DFT results

[r²SCAN+rVV10] SnYOSe₂ in P4/nmm, tetragonal: monolayer strain on release from the crystal = -0.2 %, interlayer spacing in the crystal = 14.91 angstrom, d_min (interlayer, atom to atom) = 3.76 angstrom
[r²SCAN+rVV10] Sr2CuAg in R3m: monolayer strain on release from the crystal = 0.2 %, interlayer spacing in the crystal = 7.70 angstrom, d_min (interlayer, atom to atom) = 4.49 angstrom
[r²SCAN+rVV10] PuHICl in R3m: monolayer strain on release from the crystal = 0.0 %, interlayer spacing in the crystal = 7.08 angstrom, d_min (interlayer, atom to atom) = 3.93 angstrom